Calculated properties

compound	space group	theory	remark	formation enthalpy [eV/atom]
orthorhombic W3NbC4	Amm2	DFT-HSE06	-	-0.20
trigonal Mo4V2C3	P31m	DFT-PBEsol	-	-0.30
orthorhombic InAl2P2Sb	Imm2	DFT-PBEsol	-	-0.29
tetragonal SrIn5Al	P4/mmm	DFT-r2SCAN	-	-0.21
rhombohedral ordered Cd0.2Zn0.8S0.4Te0.6	R3m	OFR2	doubtful: it includes the strain energy of another functional's geometry	-0.58
orthorhombic CsAuZnTe2	Cmme	WC	doubtful: it includes the strain energy of another functional's geometry	-0.51
monoclinic Ni2Sb2Se5	Cm	r2SCAN+rVV10	-	-0.28
kusachiite (copper bismuth oxide)	-	r2SCAN+U	-	-1.24